Calculated properties

crystal & symmetry & functional & remark & result \\
\hline
Bi$_6$SbAs$_3$Se$_4$ & P1 & r²SCAN & doubtful: this method may have relaxed the cell to another structure than the given one & volume of the unit cell 426.6 Å³; number of atoms in the cell 14; volume per atom 30.47 Å³ \\
antiperovskite Sc$_3$PbB & - & r²SCAN & - & volume of the unit cell 101.9 Å³; number of atoms in the cell 5 \\